Q: What does r2SCAN+rVV10 with HSE06 band edges give for ZnTe(110) grown on BaS(100)?
A: The valence band offset of ZnTe with respect to BaS is 0.88 eV and the conduction band offset of ZnTe with respect to BaS is -0.15 eV.

Q: What does r2SCAN+rVV10 with HSE06 band edges give for InTaO4(010) grown on ferroelectric orthorhombic HfO2(100)?
A: The valence band offset of InTaO4 with respect to HfO2 is -0.13 eV and the conduction band offset of InTaO4 with respect to HfO2 is -0.81 eV.

Measurements on the interface of GaAs with Ga0.5Al0.5As find a valence band offset of 210 meV (in size, deduced from two-dimensional hole gas at modulation-doped heterojunction).
Q: What does r2SCAN+rVV10 give for F-43m GaAs(110) on P-4m2 AlGaAs2(100) [zincblende (110)], fit 3 (remark: this method missed its lab check)?
A: The valence band offset of GaAs with respect to AlGaAs2 is 0.25 eV and the conduction band offset of GaAs with respect to AlGaAs2 is -0.20 eV.

Task: estimate the r2SCAN+rVV10 with HSE06 band edges result for Fm-3m CaS(100) on I4/mmm Sr3Ti2O7(001), fit 2.
Answer: valence band offset of CaS with respect to Sr3Ti2O7 0.238 eV and conduction band offset of CaS with respect to Sr3Ti2O7 0.181 eV

Q: What does r2SCAN+rVV10 with HSE06 band edges give for AgGaS2(101) grown on NbFeSb(100)?
A: The valence band offset of AgGaS2 with respect to NbFeSb is -0.61 eV and the conduction band offset of AgGaS2 with respect to NbFeSb is 0.40 eV.

Q: What does r2SCAN+rVV10 with HSE06 band edges give for P-3m1 Er2O2Se(01-11) on P4/nmm LaCuOSe(101) (remark: 4f levels left out)?
A: The valence band offset of Er2O2Se with respect to LaCuOSe is -0.14 eV and the conduction band offset of Er2O2Se with respect to LaCuOSe is 0.21 eV.

Q: What does r2SCAN+rVV10 with HSE06 band edges give for YSF(0001) grown on Al5C3N(0001)?
A: The valence band offset of YSF with respect to Al5C3N is -1.93 eV and the conduction band offset of YSF with respect to Al5C3N is -0.698 eV.

Q: What does r2SCAN+rVV10 with HSE06 band edges give for Cu2O(111) grown on SnF3(111)?
A: The valence band offset of Cu2O with respect to SnF3 is 2.33 eV and the conduction band offset of Cu2O with respect to SnF3 is 0.31 eV.

Q: What does r2SCAN+rVV10 with HSE06 band edges give for LaYO3(100) grown on AlGaAs2(001) [zincblende (100)]?
A: The valence band offset of LaYO3 with respect to AlGaAs2 is -3.07 eV.

Q: What does r2SCAN+rVV10 with HSE06 band edges give for Bi2Se3(0001) grown on BaMg2Sb2(0001)?
A: The valence band offset of Bi2Se3 with respect to BaMg2Sb2 is -1.22 eV.

Q: What does r2SCAN+rVV10 with HSE06 band edges give for Bi4Si3O12(100) grown on BaNiF6(10-10)?
A: The valence band offset of Bi4Si3O12 with respect to BaNiF6 is 2.99 eV and the conduction band offset of Bi4Si3O12 with respect to BaNiF6 is 3.85 eV.

Task: estimate the r2SCAN+rVV10 with HSE06 band edges result for La2Pd2O5(100) grown on WSe2(0001).
Answer: valence band offset of La2Pd2O5 with respect to WSe2 -0.48 eV and conduction band offset of La2Pd2O5 with respect to WSe2 0.97 eV

Q: What does r2SCAN+rVV10 with HSE06 band edges give for LaOBr(001) grown on Dy2O3(110) (remark: 4f levels left out)?
A: The valence band offset of LaOBr with respect to Dy2O3 is -1.84 eV and the conduction band offset of LaOBr with respect to Dy2O3 is -2.31 eV.

Q: What does r2SCAN+rVV10 with HSE06 band edges give for t-ZrO2(001) grown on Ca3VN3(100)?
A: The valence band offset of ZrO2 with respect to Ca3VN3 is -4.37 eV and the conduction band offset of ZrO2 with respect to Ca3VN3 is -0.588 eV.

Q: What does r2SCAN+rVV10 with HSE06 band edges give for CuGaS2(110) grown on InGaAs2(100) [zincblende (110)]?
A: The valence band offset of CuGaS2 with respect to InGaAs2 is -0.72 eV and the conduction band offset of CuGaS2 with respect to InGaAs2 is 0.91 eV.

Task: estimate the r2SCAN+rVV10 with HSE06 band edges result for NaI(100) grown on Ge(100).
Answer: valence band offset of NaI with respect to Ge -2.86 eV and conduction band offset of NaI with respect to Ge 0.935 eV